Calculated properties

r2SCAN gives CZTS (Cu2ZnSnS4) (Pmc2_1) a conventional cell volume of 318.8 Å³ and a number of formula units Z of 2.

RPBE+D3 predicts that Al2 Cl1 P1 (Pmn2_1) has a conventional cell volume (Z = 2) of 202.3 Å³.